SevenNet-0 (machine-learned potential) predicts that Sc2InSbO6 (space group R3) has a unit cell volume (hexagonal axes, Z = 3) of 393.4 Å³ and a volume per atom of 13.11 Å³.